Calculated properties

Rb2HgTeS (P21/m) by r2SCAN+rVV10 -> mean Bader basin volume (Rb) 30.6 Å³, mean Bader basin volume (Hg) 32.9 Å³, mean Bader basin volume (Te) 55.5 Å³, mean Bader basin volume (S) 38.0 Å³
WTlCsBr6 (P-31c) by r2SCAN+U+rVV10 -> site moments (W) 1.42 μB
ZnCa2SbAs (P21/m) by r2SCAN+rVV10 -> vibrational free energy (50 K) 25 meV/atom, vibrational free energy (100 K) 20 meV/atom, vibrational free energy (200 K) -3 meV/atom, vibrational free energy (298 K) -38 meV/atom, vibrational free energy (600 K) -187 meV/atom, vibrational free energy (1000 K) -444 meV/atom
La2H2I3Cl (P3m1) by r2SCAN+rVV10 -> distance to the next valence band 0.11 eV
Ba6CeO8 (Fm-3m) by HSE06 -> highest vibration at Γ, without the longitudinal shift, in HSE06 529 cm⁻¹, strength of the strongest infrared line in HSE06 4137 km/mol per formula unit, strength per volume of all the infrared lines in HSE06 34.15 km/mol per Å³, share of the strongest infrared line in the strength of all, in HSE06 38 %, frequency of the strongest infrared line in HSE06 133 cm⁻¹
SnAg2Ba2As (P-6m2) by r2SCAN -> density 6.211 g/cm³, mean distance to the nearest neighbour 2.976 Å, lattice constant a 4.694 Å, lattice constant c 9.584 Å, mean distance from the Ag site to its 3 nearest neighbours 2.710 Å
In2SbAs (P-4m2) by r2SCAN+rVV10 -> specific heat at 300 K 0.226 J/(g K)
PbCuY (P63mc), hole transport by HSE06+SOC -> Seebeck coefficient at 300 K (doping 1e+18 per cm³) -15 μV/K, Seebeck coefficient at 300 K (doping 1e+19 per cm³) -15 μV/K, Seebeck coefficient at 300 K (doping 1e+20 per cm³) -15 μV/K, Seebeck coefficient at 300 K (doping 1e+21 per cm³) 8 μV/K
NbTa/a-SiO2 interface by r2SCAN with HSE06 band edges (remark: a learned potential made the glass; doubtful) -> hole barrier 5.205 eV
Ga5Ni2Hf (I4/mmm) by r2SCAN -> states at Fermi level with spin-orbit coupling 0.30 per eV per atom
InCm2SbO7 (Imma) by r2SCAN -> volume 13.6 Å³/atom
SnGa2CdO6 (P-3m1) by SevenNet-l3i5+D3(BJ) (machine-learned potential) -> volume 12.4 Å³/atom
Cd(CH4N2S)2(SCN)2·2H2O (P-1), hole trapped by its own lattice distortion by r2SCAN+rVV10 -> trapping energy 0.56 eV, level above valence band 1.59 eV, distortion energy 1.03 eV
aluminum(001)–Mg-terminated potassium magnesium fluoride (001) interface by r2SCAN+rVV10 with HSE06 band edges -> electron barrier 3.84 eV
Ca2Nb2O7 (P21), at 300 K by r2SCAN -> lattice thermal conductivity (a) 3.1 W/(m K), lattice thermal conductivity (b) 2.4 W/(m K), lattice thermal conductivity (c) 1.7 W/(m K)
TiMg6O8 (Fm-3m), lithium incorporated on the magnesium sublattice (Li_Mg) by r2SCAN with HSE06 band edges (remark: further charges may be stable) -> zero phonon line (electron capture at charge 0) 4.20 eV, relaxation energy (electron capture at charge 0) 1.35 eV, mean phonon energy (electron capture at charge 0) 65 meV, lower bound on the Huang Rhys factor (electron capture at charge 0) 20.7, classical barrier to nonradiative capture (electron capture at charge 0) 1.50 eV, emission peak if radiative (electron capture at charge 0) 2.85 eV
Ca4GeSi (R-3m) by r2SCAN -> mean on site force constant (Ca) 63 N/m, mean on site force constant (Ge) 77 N/m, mean on site force constant (Si) 80 N/m
Sn7Ir2Ru (Fmm2) by r2SCAN -> energy of formation -0.24 eV/atom
Al3ScN4 (Amm2), P = 5 GPa by r2SCAN -> lattice constant a 3.146 Å, lattice constant b 6.338 Å, lattice constant c 8.936 Å, density 3.391 g/cm³, mean distance to the nearest neighbour 1.900 Å, shortest distance from Al to its first shell of neighbours 1.856 Å
Pt2PdSb2 (R-3m) by HSE06 -> computed band gap with spin-orbit coupling 0.00 eV
post-perovskite magnesium metagermanate (Cmcm) by PBEsol -> lowest optical phonon at the zone centre (negative if imaginary) 121.3 cm⁻¹, mean electronic relative permittivity 4.020, long-wavelength refractive index (mean over directions) 2.005; vs lab value: MgGeO3 (phase not stated): refractive index 1.755 (at 589 nm, middle principal value)
Zr4GeC2Sb (P-6m2) by r2SCAN -> states at the Fermi level per eV per atom of its element (Zr 4d) 0.60, states at the Fermi level per eV per atom of its element (Ge 4s) 0.021, states at the Fermi level per eV per atom of its element (Ge 4p) 0.35, states at the Fermi level per eV per atom of its element (C 2p) 0.088, states at the Fermi level per eV per atom of its element (Sb 5s) 0.029, states at the Fermi level per eV per atom of its element (Sb 5p) 0.68
IrBi2LiO6 (P21/c) by r2SCAN -> energy of formation -1.29 eV/atom
YB (P63/mmc), spin-orbit: if heavy by r2SCAN with the coupling to phonons -> Sommerfeld coefficient γ in r2SCAN, with any correction for spin-orbit coupling 6.55 mJ/(mol K²)
InBi3Tl4S8 (R-3m) by r2SCAN+rVV10 -> quadrupole coupling size (In) 25.9 MHz, highest NQR line (In) 4.32 MHz
Mg5Pr4Ge6 (Cmc21) by r2SCAN -> states at the Fermi level 0.088 per eV per atom
strontium thioaluminate (Cccm) by r2SCAN -> band gap's slope at 300 K (by vibrations at a fixed lattice) -0.70 meV/K, band gap's zero point shift (by vibrations at a fixed lattice) -210 meV, band gap's shift at 300 K (by vibrations at a fixed lattice) -344 meV
SnY2Se4 (Fd-3m) by r2SCAN+rVV10 -> distance to the next valence band 0.00 eV
Bi2O2(SO3) (P-1) by r2SCAN+rVV10 -> computed band gap 2.99 eV
V0.1Ti0.9O2 (Pnma), configurationally random alloy by r2SCAN+U -> mean nearest neighbour distances (V–O) 1.95 Å, mean nearest neighbour distances (Ti–O) 1.97 Å
Ruddlesden–Popper Ti2Nd2O5S2, sulfur-on-oxygen antisite (S_O), Wyck. 2a, frac. coords. 0 0 0 by HSE06 (remark: 4f levels left out) -> transition level above valence band (+2/0) 0.20 eV, transition level below conduction band (+2/0) 1.83 eV
RuNi2ScC (P4/mmm) by r2SCAN -> quadrupole coupling size (Ni) 7.41 MHz, highest NQR line (Ni) 3.71 MHz, field gradient Vzz (Ru) -7.70 ×10²¹ V/m², field gradient's asymmetry (Ru) 0.00, quadrupole coupling size (Ru) 85.6 MHz, highest NQR line (Ru) 25.7 MHz